Computed values

PET-OMAD-S (machine-learned potential) predicts that tetragonal Mg$_2$AuIn (space group P4/mmm) (remark: without LO-TO splitting) has a highest Γ-point phonon frequency of 273 cm^-1.